Simulation summary

Calculations on PtNiDyO4 [Pnma, orthorhombic] with r2SCAN+U yield a unit cell volume (Z = 4) of 314.4 Å³. Calculations on NbTaN2 [Pc, monoclinic] with DFT-PBEsol yield a unit cell volume of 85.22 Å³, a number of formula units Z of 2 and a volume per atom of 10.65 Å³. Calculations on AuAgBaF6 [C2, monoclinic] with r2SCAN+D3(BJ) yield a unit cell volume of 305.4 Å³ and a number of formula units Z of 2. Calculations on SnCdAg2S2Se2 [Fmm2, orthorhombic] with BEEF-vdW yield a unit cell volume of 890.1 Å³ and a number of atoms in the cell of 32. With DFT-PBEsol, we obtain for EuZn [Pnma] a unit cell volume (Z = 4) of 205.8 Å³ and a volume per atom of 25.72 Å³. Calculations on CuTeCl [C2, monoclinic] with r2SCAN+rVV10 yield a unit cell volume of 649.7 Å³, a number of atoms in the cell of 24 and a volume per atom of 27.07 Å³. Calculations on CsSiNH4F14 [P1] with DFT-r2SCAN yield a unit cell volume of 288.5 Å³, a number of formula units Z of 1 and a volume per atom of 13.74 Å³. With DFT-PBEsol, we obtain for Ni2PtMn [P4/mmm, tetragonal] a unit cell volume of 48.40 Å³ and a number of atoms in the cell of 4. Calculations on orthorhombic FeHoO3 with PBE+U yield a unit cell volume (Z = 4) of 228.8 Å³ and a volume per atom of 11.44 Å³. Calculations on Pt2Mn [I4_1/amd, tetragonal] with DFT-r2SCAN yield a unit cell volume of 358.1 Å³, a number of formula units Z of 8 and a volume per atom of 14.92 Å³. Calculations on CV2 [P-3m1, trigonal] with DFT-r2SCAN yield a unit cell volume (3 atoms) of 32.26 Å³. With DFT-r2SCAN, we obtain for ScNbGe [P4/nmm] a unit cell volume of 114.0 Å³ and a number of formula units Z of 2. Calculations on Ta3Rh5 [Cmmm] with DFT-r2SCAN yield a unit cell volume of 243.2 Å³ and a number of formula units Z of 2. Calculations on PbSe [P6_3/mmc, hexagonal] with HSE12s yield a unit cell volume of 117.5 Å³ and a number of atoms in the cell of 4. Calculations on Li2RhGa [F-43m] with DFT-r2SCAN yield a unit cell volume (16 atoms) of 209.8 Å³. Calculations on CoCeLi2O4 [I-42m, tetragonal] with r2SCAN+U yield a unit cell volume (Z = 2) of 175.2 Å³.